Computed values

crystal  space group  method  result
V2O5  Fdd2, no. 43  DFT-r2SCAN  cell volume 1084 Å³; number of atoms in the cell 56
NaLiAsPN4  I-4, no. 82  PET-OMAD-S (machine-learned potential)  cell volume (16 atoms) 176.4 Å³
PoO2  Pbca  DFT-r2SCAN  cell volume (Z = 8) 356.2 Å³
YNiGe2  R-3m  HSE12  cell volume (hexagonal axes, 12 atoms) 210.3 Å³
Ta2V3MoC6  P3m1, no. 156  DFT-r2SCAN  cell volume (12 atoms) 119.3 Å³; volume per atom 9.938 Å³
Pt3CTe  I4/mmm, no. 139  r2SCAN+rVV10  cell volume (20 atoms) 343.8 Å³; volume per atom 17.19 Å³
Ba2Lu2O5  Ima2, no. 46  MACE-MPA-0 (machine-learned potential)  cell volume (Z = 4) 653.1 Å³
HfTaV2C4  Cmmm, no. 65  DFT-HSE06  cell volume 165.3 Å³; number of formula units Z 2